First-principles data

At the PBEsol level, CdAg2GeTe4 (I-4) (temperature: 300) shows a relative contribution of four-phonon processes to the scattering of heat-carrying modes at 300 K, from the Boltzmann transport equation with the PBEsol functional of 26.5 % and a MFP above which phonons contribute half of κL at 300 K from the Boltzmann transport equation with PBEsol of 54.4 nm.